r2SCAN run on HfCrAs2 in #164 finished: magnitude of ms(Cr) with SOC = 3.05 μ_B
HSE06 run on Ba2GaF8 in #2 finished: max abs(m) in F atomic spheres = 0.35 μ_B
r2SCAN+rVV10 run on VTeI in P21/m finished: average Bader charge of V = 1.20 e, average Bader charge of Te = -0.68 e, average Bader charge of I = -0.52 e
r2SCAN+rVV10 run on C2H8CuMoN2O4 in #14 finished: μ0M = 0.071 T
r2SCAN run on Pd14AgAu in Amm2 finished: μ0M = 0.24 T, degree of spin polarisation at the Fermi energy = -68 %
r2SCAN run on HgPb3Se3Te in R3m, at 6 GPa finished: lowest optical-branch frequency at the BZ center (negative for an imaginary mode) = 24.85 cm⁻¹
r2SCAN run on SrRuPdGe2 in I-4m2 finished: modulus of the ruthenium nuclear quadrupole coupling e²Qq/h = 34.7 MHz, highest Ru NQR frequency = 10.4 MHz, principal component of the electric field gradient at the palladium site = 2.96 ×10²¹ V/m², Pd quadrupolar asymmetry parameter ηQ = 0.00, modulus of the palladium nuclear quadrupole coupling e²Qq/h = 47.2 MHz, highest Pd NQR frequency = 14.2 MHz
HISS run on MgSc2Rh in #99, pressure: 6 GPa finished: lowest optical-branch frequency at the BZ center (negative for an imaginary mode) = 149.8 cm⁻¹
r2SCAN+SOC run on Bi2OSe2 in #36 (remark: The undoped crystal's own electrons and holes change the coefficient by 10 μV/K or more up to 10¹⁸ per cm³ at 600 K and up to 10¹⁹ at 900 K, and the second set's often at heavier doping and lower temperature too. Those values, of which some even have their sign reversed, hang on the gap, and on giving electrons and holes the same relaxation time. r2SCAN usually makes a gap too narrow. HSE06 gives these bands a gap of 0.79 eV) finished: undoped a-axis Seebeck coefficient at room temperature = -517 μV/K, undoped a-axis Seebeck coefficient at 600 K = -277 μV/K, undoped a-axis Seebeck coefficient at 900 K = -224 μV/K, Sb (undoped, 300 K) = -526 μV/K, Sb (undoped, 600 K) = -263 μV/K, Sb (undoped, 900 K) = -207 μV/K
r2SCAN+rVV10 run on BiCuSnSe3 in #11 finished: average Bader volume per Bi atom = 23.1 Å³, average Bader volume per Cu atom = 13.0 Å³, average Bader volume per Sn atom = 23.7 Å³, average Bader volume per Se atom = 30.4 Å³
PBEsol run on BaPb2SrO4 in #65 (remark: doubtful) finished: hole effective mass (harmonic mean over directions) = 0.120 m₀
r2SCAN with HSE06 band edges run on Cd3BeS4 in I-42m, N on S's site, in the growth that favours it most finished: energy of formation for net charge +3 with the electron chemical potential at the VBM = 2.66 eV, energy of formation for net charge +2 with the electron chemical potential at the VBM = 2.25 eV, energy of formation for net charge +1 with the electron chemical potential at the VBM = 2.52 eV, energy of formation for net charge 0 with the electron chemical potential at the VBM = 3.52 eV, energy of formation for net charge -1 with the electron chemical potential at the VBM = 4.21 eV